When LuGa(BO3)2 (R-3) is calculated with r²SCAN, the Ga 4p PDOS per atom integrated over occupied states is 0.8, the normalized first moment of the occupied Ga 4p projected density of states about the VBM is -4.46 eV, the B 2p PDOS per atom integrated over occupied states is 1.0, the normalized first moment of the occupied B 2p projected density of states about the VBM is -4.45 eV, the O 2p PDOS per atom integrated over occupied states is 4.9 and the normalized first moment of the occupied O 2p projected density of states about the VBM is -2.77 eV. When S3O7 (P1) is calculated with r²SCAN, the ΔEf is -1.0 eV atom⁻¹. We ran r²SCAN on K2C2O4 (potassium ethanedioate) (Pbam) and found that its band gap pressure coefficient is -43.3 meV/GPa, its theoretical band gap volume deformation potential is 1.53 eV, its theoretical aV (lowest direct gap) is 1.53 eV and its modulus of hydrostatic compression is 35.4 GPa. When Fr2WOCl5 (I4mm) is calculated with r2SCAN+U+rVV10 shifted to the HSE06 gap, the photon energy hν at the 1 per micron onset of direct absorption is 3.11 eV, the theoretical absorption onset energy minus bandgap is 0.41 eV, the photon energy hν at the 10 per micron onset of direct absorption is 4.24 eV, the absorption coefficient at 589 nm from direct transitions is 0.00 per μm and the photovoltaic efficiency limit of a 0.5 μm film from direct optical transitions is 1.8 %. We ran r²SCAN on molybdenum silicide (MoSi) (P4/nmm) and found that its real permittivity ε′ at 633 nm is 9.1 and its imaginary part of the dielectric function at 633 nm is 30. When Sr4SbPO (I4mm) is calculated with r2SCAN + spin-orbit coupling, the intrinsic S at 900 K is -313 μV/K. We ran r²SCAN on clinopyroxene MgGeO3 (C2/c) and found that its m*_DOS,e is 0.38 m_0, its hole density-of-states effective mass is 3.18 m_0, its smallest vertical gap to the next band up among states near the conduction band edge is 2.11 eV, its lightest principal electron mass is 0.37 m_0, its heaviest principal electron mass is 0.41 m_0 and its magnitude of the exchange splitting of the conduction band edge is 0.00 eV. We ran r²SCAN on NaTi6Ta4V3NS25 (P3) (remark: the magnetic order is undecided) and found that its net magnetic moment μ is 0.1 Bohr magnetons per atom.